PbHfO<sub>3</sub> in I4/m, tetragonal by SevenNet-0 (machine-learned potential) -> unit cell volume 708.7 Å³, number of formula units Z 8
Ir<sub>12</sub>CoRu<sub>2</sub> in I4/m, tetragonal by PET-OMat-S (machine-learned potential) -> unit-cell volume (Z = 2) 425.2 Å³
PbFCl-type BiOBr by HSE06+D3 -> unit cell volume 119.8 Å³, number of formula units Z 2
HfN in P-62m by SevenNet-0 (machine-learned potential) -> volume of the conventional unit cell (6 atoms) 76.78 Å³
YNb3C3 in C2/m by DFT (r2SCAN) -> unit cell volume 1175 Å³, number of formula units Z 12
Ca3Cu8 in Im-3m by MACE-MPA-0 (machine-learned potential) -> unit cell volume (44 atoms) 761.9 Å³
Ga<sub>2</sub>VO<sub>4</sub>(PO<sub>4</sub>) in C2, monoclinic by r²SCAN+U -> unit cell volume (Z = 2) 365.8 Å³
Cu<sub>2</sub>CdSiTe<sub>4</sub> in Fmm2, orthorhombic by hybrid DFT (HSE06) -> unit cell volume (Z = 4) 903.8 Å³, volume per atom 28.24 Å³
ScInAlN<sub>3</sub> in P3m1, trigonal by PET-OMat-S (machine-learned potential) -> volume of the conventional unit cell 65.96 Å³, number of atoms in the cell 6, volume per atom 10.99 Å³
Si<sub>4</sub>CGe<sub>3</sub> in P3m1, trigonal by DFT (r2SCAN) -> cell volume V (8 atoms) 147.7 Å³, volume per atom 18.46 Å³
CdS in P6<sub>3</sub>mc, hexagonal by DFT-PBE -> conventional cell volume 416.4 Å³, number of atoms in the cell 16
YbNi<sub>2</sub>Al<sub>3</sub> in P6/mmm, hexagonal by DFT (r2SCAN) -> unit cell volume 93.72 Å³, number of atoms in the cell 6
HfZrSe3Te in C2/m by PET-OMat-S+D3(BJ) (machine-learned potential) -> conventional cell volume 616.2 Å³, number of atoms in the cell 24
Li3Au in Fm-3m by PW91 -> unit cell volume (Z = 4) 251.1 Å³
TaMoP₂Cl₂ in P6̄m2 by PBE+D3(BJ) -> volume of the conventional unit cell (6 atoms) 103.8 Å³
La<sub>2</sub>YAl<sub>3</sub>O<sub>9</sub> in Cmmm, orthorhombic by DFT (r2SCAN) -> unit cell volume (30 atoms) 316.5 Å³
Ru2FeSi in Fm-3m by DFT-PBEsol -> unit cell volume (Z = 4) 200.0 Å³
CdI2-type GeI2 in P-3m1 by r²SCAN+D4 -> unit cell volume 108.7 Å³, number of formula units Z 1
Nb<sub>3</sub>GaC<sub>2</sub> in P6<sub>3</sub>/mmc, hexagonal by SevenNet-0 (machine-learned potential) -> conventional cell volume (12 atoms) 164.5 Å³
Na<sub>2</sub>Li<sub>2</sub>SeTe in P4mm, tetragonal by DFT (r2SCAN) -> conventional cell volume 134.2 Å³, number of formula units Z 1
zinc-blende Sn<sub>0.5</sub>Ge<sub>0.5</sub> by GFN1-xTB (tight binding) -> unit cell volume (8 atoms) 226.2 Å³
ZrSi<sub>3</sub>O<sub>8</sub> in P3, trigonal by SevenNet-l3i5 (machine-learned potential) -> conventional cell volume 228.3 Å³, number of formula units Z 1, volume per atom 19.02 Å³
Pb<sub>2</sub>(AsF<sub>6</sub>)(HF<sub>2</sub>)F<sub>2</sub> in P-1, triclinic by r²SCAN+rVV10 -> unit-cell volume 184.7 Å³, number of formula units Z 1
Sr<sub>2</sub>AlNbO<sub>6</sub> in C2/m, monoclinic by DFT-PBEsol -> unit cell volume (Z = 2) 234.0 Å³